Computed values

Formula & Symmetry & Case & Theory & Remark & Result \\
\hline
Cs3GaF6 & R-3 & - & r²SCAN & - & enthalpy of formation -3.04 eV atom⁻¹ \\
InW$_{3}$O$_{9}$ & P6mm, #183 & - & r²SCAN+U & - & K 190 GPa \\
CrNi$_{3}$Al$_{2}$ & Cmmm, #65 & magnetic ordering: UUD & GGA-PBEsol & - & average nearest-neighbour interatomic distance 2.465 Å \\
La$_{3}$O$_{4}$Br & Cmcm, #63 & at T = 600 K & r²SCAN & - & lattice thermal conductivity (k$_{L}$) 1.7 W m-1 K-1; isotopically pure κ$_{ph}$ 1.7 W m-1 K-1; lattice thermal conductivity at a grain size of 100 nm 1.5 W m-1 K-1; lattice thermal diffusivity 0.90 mm²/s; isochoric heat capacity Cv 1.92 MJ/(m³ K); anharmonic phonon linewidth as a percentage of phonon frequency (weighted by heat capacity) 5.1 \\
Ta$_{6}$Mo$_{5}$Fe & Immm, #71 & - & r²SCAN & - & B$_{0}$ 227 GPa \\
Mg$_{2}$CdZnSi$_{3}$As$_{6}$S & P1, #1 & - & r²SCANh & - & cell volume per atom 22.9 Å³ per atom \\
Pt$_{6}$GaBi & P4/mmm, #123 & - & r²SCAN & - & enthalpy of formation -0.24 eV atom⁻¹ \\
Sb on ZnS(001) & - & - & r²SCAN with HSE06 band edges & this method failed a lab check: a barrier's change between two contacts on one III–V crystal; this method failed a lab check: a barrier's change between two nitrides or other such compounds on Si or Ge & electron Schottky barrier 1.74 eV; hole Schottky barrier 1.62 eV \\